With DFT (r2SCAN), we obtain for potassium trimolybdate in C2/c a separation between the STH level and the top of the valence band of 2.37 eV, an EST (hole) of 0.86 eV and an O-centered hole polaron level depth of 2.37 eV.

With DFT (r2SCAN), we obtain for InMg₂PN₄ in Pmn2₁ a separation between the STH level and the top of the valence band of 0.57 eV and an EST (hole) of 0.11 eV.